Ba3Mg5Ge4 [#215]
functional: GGA-PBEsol
remark: doubtful: the cell and its end members may not have kept one structure
enthalpy of mixing ΔH_mix from the Fm-3m end members Mg2Ge and Ba2Ge: 74.31 meV atom⁻¹